{"formula": "3R-MoTe2", "sg": "R3m", "case": "Fe on Mo's site", "xc": "r2SCAN+rVV10 with HSE06 band edges", "(2+/+) charge transition level above the VBM [eV]": 0.14, "(2+/+) charge transition level below the CBM [eV]": 1.10, "(+/0) charge transition level above the VBM [eV]": 0.18, "(+/0) charge transition level below the CBM [eV]": 1.06, "(0/-) charge transition level above the VBM [eV]": 0.65, "(0/-) charge transition level below the CBM [eV]": 0.59}
{"formula": "In4Te2S", "sg": "Pnnm", "xc": "HSE06", "theoretical bandgap energy [eV]": 0.45}
{"formula": "CuNbO3", "sg": "P21/c", "case": "N on O's site, site 4e at 0.05 0.06 0.81, in the growth that favours it most", "xc": "r2SCAN with HSE06 band edges", "defect formation energy at mid-gap [eV]": 2.86}
{"formula": "MgZnCd2Se4", "sg": "Cm", "xc": "HSE06", "theoretical bandgap energy [eV]": 2.09}